First-principles data

DFT (PBE) predicts that InAl₂NP₂ (space group I4̄m2, no. 119) has a cell volume V of 217.8 Å³ and a number of atoms in the cell of 12.

optPBE-vdW predicts that BaPb (space group P1̄, no. 2) has a cell volume V of 310.1 Å³, a number of formula units Z of 4 and a volume per atom of 38.76 Å³.

DFT (r2SCAN) predicts that LiSmS₂ (space group R3̄m, no. 166) has a volume of the unit cell (hexagonal axes, Z = 3) of 257.9 Å³.

DFT (PBEsol) gives AlPtCu₄ (space group F4̄3m, no. 216) a cell volume V (Z = 4) of 299.7 Å³ and a volume per atom of 12.49 Å³.

DFT (r2SCAN) predicts that LiCa7Sn4Se16 (space group C2/m) has a unit cell volume (56 atoms) of 1581 Å³ and a volume per atom of 28.24 Å³.

PET-MAD-S 1.6 (machine-learned potential) gives Sn₃Si (space group P4̄m2, no. 115) a volume of the unit cell of 124.9 Å³ and a number of formula units Z of 1.

DFT (PBEsol) gives Mg5ZnO6 (space group Cm) a unit cell volume (24 atoms) of 266.6 Å³.

hybrid DFT (HSE06) predicts that Ag₃PS₄ (space group Pmn2₁, no. 31) has a unit-cell volume of 351.8 Å³ and a number of atoms in the cell of 16.

PET-OMat-S (machine-learned potential) gives TiCr₃N₄ (space group Pm3̄m, no. 221) a unit-cell volume (8 atoms) of 71.92 Å³ and a volume per atom of 8.990 Å³.

MACE-MPA-0 (machine-learned potential) predicts that HfZrTi₂Mo₂N₆ (space group Pm, no. 6) has a unit cell volume of 128.6 Å³ and a number of formula units Z of 1.

hybrid DFT (HSE06) predicts that theta-MnN (space group I4/mmm, no. 139) has a unit cell volume (4 atoms) of 37.65 Å³.

DFT (PBE) gives ScH₂ (space group Pnma, no. 62) a cell volume of 105.5 Å³ and a number of formula units Z of 4.

hybrid DFT (HSE06) predicts that Ca₄Mg₅V₆O₂₄ (space group I4₁22, no. 98) has a volume of the unit cell of 1891 Å³ and a number of atoms in the cell of 156.

DFT (r2SCAN) gives MgSiP2O8 (space group C2/m) a cell volume of 239.2 Å³ and a number of atoms in the cell of 24.

SevenNet-0 (machine-learned potential) predicts that Ga₅P₂As₃ (space group C2, no. 5) has a unit cell volume of 449.6 Å³, a number of formula units Z of 2 and a volume per atom of 22.48 Å³.

DFT (PBEsol) gives InGaW3O12 (space group P213) a unit cell volume (68 atoms) of 1244 Å³.

DFT (r2SCAN) predicts that Fe2Ni (space group Cmcm) has a volume of the conventional unit cell (12 atoms) of 138.8 Å³.

PET-OMAD-S (machine-learned potential) gives Mg6ZnO7 (space group Immm) a unit cell volume (28 atoms) of 264.0 Å³.

DFT (PBEsol) gives ScW₅ (space group C2/m, no. 12) a volume of the unit cell (Z = 2) of 193.8 Å³.

DFT (r2SCAN) gives Na₂Ba₅Sr₁₀Si₃₂ (space group P1, no. 1) a unit-cell volume (49 atoms) of 1310 Å³.

DFT-LDA gives LiZrNO (space group P6̄m2, no. 187) a unit cell volume of 46.79 Å³ and a number of atoms in the cell of 4.

DFT (PBE) gives PdCo₃Ge₂Si₂ (space group Pm, no. 6) a unit cell volume of 106.8 Å³ and a number of atoms in the cell of 8.

PW91 gives InGaAl2N4 (space group P-42m) a volume of the conventional unit cell of 97.05 Å³ and a number of formula units Z of 1.

DFT (r2SCAN) gives MgNi₂Si₂ (space group I4/mmm, no. 139) a unit-cell volume of 138.4 Å³ and a number of formula units Z of 2.

DFT (PBEsol) predicts that Mg₃Au₄Sn (space group Im3̄m, no. 229) has a conventional cell volume (16 atoms) of 290.2 Å³.

DFT (r2SCAN) predicts that PbCdS2 (space group R-3m) has a volume of the unit cell (hexagonal axes, 12 atoms) of 279.6 Å³ and a volume per atom of 23.30 Å³.

DFT (r2SCAN) predicts that Th3P4-type La₃S₄ has a volume of the unit cell (28 atoms) of 671.7 Å³.

MACE-MPA-0 (machine-learned potential) gives Na₂NbBiO₆ (space group R3̄, no. 148) a unit cell volume (hexagonal axes) of 392.8 Å³ and a number of atoms in the cell of 30.

DFT-LDA predicts that W₂Cu (space group Fmmm, no. 69) has a volume of the unit cell (12 atoms) of 168.8 Å³ and a volume per atom of 14.07 Å³.

DFT (r2SCAN) predicts that Hf₂ZnN (space group P6₃/mmc, no. 194) has a volume of the conventional unit cell of 124.2 Å³ and a number of formula units Z of 2.

DFT (r2SCAN) predicts that Sc4C2SCl (space group R-3m) has a conventional cell volume (hexagonal axes) of 373.4 Å³ and a number of atoms in the cell of 24.

optB88-vdW gives MoIrCu₂Al₂ (space group Fmm2, no. 42) a volume of the unit cell of 344.4 Å³ and a number of atoms in the cell of 24.